| Crystal | Symmetry | Theory | Seebeck coefficient Sa of the undoped material at 600 K [uV/K] | Seebeck coefficient Sa of the undoped material at 900 K [uV/K] | Undoped thermopower at 600 K with ∇T along c [uV/K] | Undoped thermopower at 900 K with ∇T along c [uV/K] |
|---|---|---|---|---|---|---|
| Na3As | P6_3/mmc, no. 194 | HSE06 + spin-orbit coupling | -452 | -291 | -548 | -368 |